Formula	Space group	Theory	Lightness (L*)	CIE 1976 a* coordinate	Yellowness (b*)	C* (CIELAB color)
Sr₂Ga₇Sn	P-4m2, No. 115	r²SCAN	81	2	-4	4
LaCu₄Si₃	P4/mmm, No. 123	r²SCAN	68	4	-6	7
Ni₂PtSe₄	P-1, No. 2	r²SCAN	77	-1	5	5
Hf₂Au₂Zn₁₅	R-3m, No. 166	r²SCAN	78	2	-1	2
La6Mg23Ru	Fm-3m	r²SCAN	87	0.00	5	5
SrPd2GeSb	P4/nmm	r²SCAN	83	-6	28	29
Zr₄IrC₂	Cmcm, No. 63	r²SCAN	74	3	5	6
Pd₄Pt₂Sn	C2/m, No. 12	r²SCAN	85	0.00	5	5
La₄PTe₂Se	P2/m, No. 10	r2SCAN+rVV10	49	-8	-11	13
Ca₂Y₂Zn₃	R-3m, No. 166	r²SCAN	71	2	-1	2
Sc₆SiS₅	C2/m, No. 12	r²SCAN	59	-9	-7	11
La2Ir3Sn	R-3m	r²SCAN	78	3	2	3